Q: What does r2SCAN with HSE06 band edges give for a hafnium dopant on an yttrium site (HfY) in A-type yttrium(III) oxide?
A: The number of unpaired electrons (q = +1) is 0.00, the number of unpaired electrons (q = 0) is 1 and the number of unpaired electrons (q = -1) is 0.00.